Simulation summary

crystal & space group & functional & Δn at 589 nm (for hν < direct Eg) & refractive index n at 589 nm (below the direct band gap) \\
\hline
Ba2WO5 & Pnma, no. 62 & r²SCAN with independent particles and HSE06's gap, at 589 nm & 0.040 & 2.11 \\